Calculated properties

formula; symmetry; case; theory; result
monoclinic Mg2B3H13; Cc, #9; -; a learned potential, harmonic, on a structure that the potential relaxed and DFT didn't; "vibrational zero-point energy calculated with a machine learning force field 200.8 meV per atom; S_vib (298 K, MLIP) 198 J/(mol K)"
monoclinic KNaI2O6; Pc, #7; element: K; a learned potential, harmonic, on a structure that the potential relaxed and DFT didn't; "vibrational zero-point energy calculated with a machine learning force field 56.3 meV per atom; S_vib (298 K, MLIP) 277 J/(mol K); K phonon band center (MLIP) 123 cm⁻¹; one-dimensional root-mean-square displacement of potassium at 298 K (MLIP) 0.155 Å"